Simulation summary

According to DFT-r2SCAN, Sr₂Pd₅Au₅ (space group Pmmm) has a n(Pd 4d) per atom summed over filled states of 9.5, a centroid of the occupied Pd 4d PDOS (EF = 0) of -2.17 eV, a n(Au 5d) per atom summed over filled states of 9.8 and a centroid of the occupied Au 5d PDOS (EF = 0) of -4.20 eV.

According to DFT-r2SCAN, Y₃CoSi₂ (space group Pnma) has a n(Y 4d) per atom summed over filled states of 2.1, a centroid of the occupied Y 4d PDOS (EF = 0) of -1.95 eV, a n(Co 3d) per atom summed over filled states of 7.9, a centroid of the occupied Co 3d PDOS (EF = 0) of -1.80 eV, a n(Si 3p) per atom summed over filled states of 3.2 and a centroid of the occupied Si 3p PDOS (EF = 0) of -2.24 eV.